First-principles data

Crystal	Symmetry	Functional	net magnetization [μB/atom]	expt.
EuO (europium oxide)	#225	DFT (r2SCAN)	3.48	saturation moment per atom 3.4 μB (rock-salt)